According to r2SCAN+rVV10, glassy Te0.75Ge0.18P0.07 (remark: a learned potential made the glass) has a harmonic specific heat at 500 K of 0.222 kJ/(kg K) and a harmonic specific heat at 600 K of 0.223 kJ/(kg K).